Simulation summary

SrLaN4 (C2); r2SCAN meta-GGA; net spin moment 0.0 μB per atom
orthorhombic TlFeO3 (Pnma); r2SCAN+U; net spin moment 0.0 μB per atom
orthorhombic Sr5O3 (Cmcm); r2SCAN meta-GGA; net spin moment 0.0 μB per atom
Mg3NiO4 (Pm-3m); HSE06 hybrid DFT; net spin moment 0.0 μB per atom
Pd6ZnBi (P4/mmm); r2SCAN meta-GGA; net spin moment 0.0 μB per atom
tetragonal Mn2B; revPBE (remark: in its own antiferromagnetic order); net spin moment 0.0 μB per atom
NdHI2 (P63/mmc), +0.75% shear strain between [11-20] and [0001]; MS-PBEl; net spin moment 0.8 μB per atom
orthorhombic TiCrB4 (Immm); r2SCAN meta-GGA; net spin moment 0.3 μB per atom
orthorhombic Cs2PdIrO4 (Amm2); r2SCAN meta-GGA; net spin moment 0.0 μB per atom
trigonal CsHg2AlSe4 (P3_121); r2SCAN meta-GGA; net spin moment 0.0 μB per atom
monoclinic Eu6Mg7H26 (C2/m); r2SCAN meta-GGA; net spin moment 1.1 μB per atom
monoclinic SrCeCuS4 (P2_1/m); r2SCAN meta-GGA; net spin moment 0.0 μB per atom